First-principles data

Q: What does r2SCAN meta-GGA give for paratellurite (TeO₂) ((001)-plane biaxial strain: +3%, cell clamped out of plane)?
A: The directionally averaged hole effective mass (harmonic mean) is 3.235 m_e, the median photon energy hν for optical transitions is 6.396 eV, the total energy per atom referenced to zero strain is 6.310 meV atom⁻¹ and the mean biaxial stress (tension positive) is 2.398 GPa.

Q: What does r2SCAN meta-GGA give for tetragonal BaAlInPo₄ in P4₂22?
A: The directionally averaged hole effective mass (harmonic mean) is 0.238 m_e, the median photon energy hν for optical transitions is 3.958 eV and the relative energy vs. I222 ordering is 2.697 meV atom⁻¹.

Task: estimate the HISS result for tetragonal ordered InBr₀.₅Cl₀.₅ in P4/mmm (1/1 superlattice).
Answer: directionally averaged hole effective mass (harmonic mean) 0.288 m_e

Task: estimate the HSE06+D3 result for monoclinic C₅FeO₅ in C2/c (remark: doubtful).
Answer: directionally averaged hole effective mass (harmonic mean) 6.828 m_e